DFT results

time-dependent LDA run on NbMoB2 (#38) finished: main EELS peak energy (TDDFT) = 24.5 eV
time-dependent r2SCAN run on RuIr4PtBe4 (P4/mmm) finished: main EELS peak energy (TDDFT) = 29.1 eV
time-dependent r2SCAN run on Os2PtBe (#216) finished: main EELS peak energy (TDDFT) = 29.3 eV
time-dependent LDA run on MgMnB4 (Cmmm) finished: main EELS peak energy (TDDFT) = 22.1 eV